crystal & symmetry & method & shear modulus [GPa] & Young's modulus [GPa] & Poisson ratio & density [g/cm³] & hydrostatic bulk modulus [GPa] & universal anisotropy index \\
\hline
triclinic Ru$_2$Sr$_5$N$_7$ & P$\bar{1}$ & DFT (r2SCAN) & 37.2 & 96.0 & 0.29 & 5.06 & 74.1 & 0.32 \\